Calculated properties

When wurtzite gallium(III) antimonide (#186) is calculated with PET-OMAD-S (machine-learned potential), the volume of the unit cell (4 atoms) is 114.0 Å³.